DFT results

compound, symmetry, theory, remark, net magnetic moment [μB per formula unit]
terbium ruthenium boride (TbRu2B2), I4/mmm, HSEsol, another spin order may be lower, 6.12
Rb2InSn3O8, R-3m, DFT-r2SCAN, -, 0.00
Sc2MnCuAl4, Amm2, DFT-r2SCAN, another spin order may be lower, 2.43
Ti2TaNbCo12, I4/mmm, DFT-PBE, another spin order may be lower, 8.65
lithium manganese iron oxide (Li3MnFe4O8), P1, r2SCAN+U, -, 4.0
MnNiSi2, P21, DFT-r2SCAN, -, 0.00
rhodium orthovanadate, Cmmm, DFT-r2SCAN, -, 0.20
VWSe3Te, P3m1, DFT (LDA), another spin order may be lower, 0.70
intermetallic ZrTaBe4, F-43m, DFT-r2SCAN, the magnetic order is undecided, 0.00
cesium trichlorochromate(II), C2/c, r2SCAN+U+rVV10, -, 0.00
vanadium tin oxide (VSnO4), I4_1md, DFT-r2SCAN, other calculations of this phase find no net moment, 1.00
strontium nickel boride (SrNi3B3), C2/m, DFT-r2SCAN, -, 0.00
Li5O2(OH), P2_1/m, DFT-r2SCAN, -, 0.00
NiFe, P2/m, vdW-DF-cx, another spin order may be lower, 3.25
β-trisilicon tetranitride, -, DFT-HSE06, -, 0.00
indium monobromide, Fm-3m, DFT-r2SCAN, -, 0.00
dysprosium nickel germanide (DyNi2Ge2), I4/mmm, HSE12, other calculations of this phase find no net moment, 5.18
potassium cerium titanium sulfide (K4Ce3TiS8), R-3m, r2SCAN+rVV10, -, 4.0
CsTlPb2F6, R3, r2SCAN+rVV10, -, 0.00
gadolinium uranium selenide (GdUSe4), Imm2, DFT-r2SCAN, the magnetic order is undecided, 9.17
indium gallium antimonide (InGa7Sb8), F-43m, r2SCAN+rVV10, -, 0.00
iridium monoboride, P-6m2, r2SCAN+rVV10, -, 0.00
FeOCl-type zirconium nitride iodide, -, r2SCAN+D4, -, 0.00
intermetallic Na2In3, P4_132, DFT-r2SCAN, -, 0.00
VMo2Cr, R-3m, DFT-r2SCAN, -, 0.00
Cu16SnSi7O24, P1, B3LYP, -, 0.00
KCu2PS4, P3_221, DFT-HSE06, -, 0.00
europium magnesium copper phosphide (Eu3Mg2Cu2P4), P-3m1, HSE12s, another spin order may be lower, 21.00
BaCO2, Imm2, DFT-r2SCAN, -, 0.00
VCo3, P63/mmc, DFT-PBEsol, -, 0.00
BiF3, Pnma, DFT-r2SCAN, -, 0.00
double perovskite barium nickel tungstate, -, PBEsol+U, other calculations of this phase find no net moment, 2.0